{"formula": "Pd3Bi", "sg": "No. 139", "xc": "r²SCAN", "convex hull distance ΔE_hull [meV atom⁻¹]": 10, "atomisation energy per atom [eV atom⁻¹]": 3.88, "electronic density of states at the Fermi level N(EF) [per eV per atom]": 0.36, "γ_band [mJ/(mol K²)]": 3.36, "crystal density [g/cc]": 12.68, "formation energy with SOC [eV atom⁻¹]": -0.172}
{"formula": "Cs2H6TeO6Cl2", "sg": "No. 14", "xc": "r²SCAN", "molar heat capacity at constant volume at 50 K [J/(mol K)]": 94, "molar heat capacity at constant volume at 100 K [J/(mol K)]": 151, "molar heat capacity at constant volume at 200 K [J/(mol K)]": 221, "molar heat capacity at constant volume at 298 K [J/(mol K)]": 267, "molar heat capacity at constant volume at 600 K [J/(mol K)]": 333, "molar heat capacity at constant volume at 1000 K [J/(mol K)]": 366}
{"formula": "NbVMo2", "sg": "No. 225", "xc": "r²SCAN", "lowest ω_opt(Γ) (< 0 if imaginary) [cm^-1]": 205.2, "mean coefficient of linear thermal expansion at T = 300 K [×10⁻⁶ K⁻¹]": 6.088, "Grüneisen coefficient at a temperature of 300 K": 1.667, "CP(T = 300 K) [J/(mol K)]": 94.72, "entropy S at T = 298.15 K [J/(mol K)]": 112.28}
{"formula": "InCrCl6", "sg": "No. 5", "xc": "r²SCAN+U+rVV10", "molar heat capacity at constant volume at 50 K [J/(mol K)]": 52.0, "molar heat capacity at constant volume at 100 K [J/(mol K)]": 112.0, "molar heat capacity at constant volume at 200 K [J/(mol K)]": 166.4, "molar heat capacity at constant volume at 298 K [J/(mol K)]": 183.2, "molar heat capacity at constant volume at 600 K [J/(mol K)]": 195.2, "molar heat capacity at constant volume at 1000 K [J/(mol K)]": 197.6}